Simulation summary

Compound  Space group  Functional  Remark  Result
Mg3K2SiP4  #21  HSE  -  volume of the unit cell 488.4 Å³; number of formula units Z 2
Ta2ZrVN4 (tantalum zirconium vanadium nitride)  #99  GGA-PBEsol  not the ground state; doubtful  volume of the unit cell 83.22 Å³; number of formula units Z 1; volume per atom 10.40 Å³
Ag2AcLaSe4 (silver actinium lanthanum selenide)  #10  r2SCAN+SOC  -  volume of the unit cell (8 atoms) 215.5 Å³
titanium orthosilicate  #4  GGA-PBEsol  -  volume of the unit cell 420.4 Å³; number of atoms in the cell 24